First-principles data

WSSe in R3m, #160; MACE-MPA-0+D3(BJ) (machine-learned potential); unit cell volume (hexagonal axes, 9 atoms): 168.9 Å³
Cu<sub>2</sub>In in P6/mmm, #191; r²SCAN; unit cell volume: 44.64 Å³; number of atoms in the cell: 3